Within r²SCAN, BaLuHO2 in #74 is found to have a net moment per formula unit of 0.00 μB.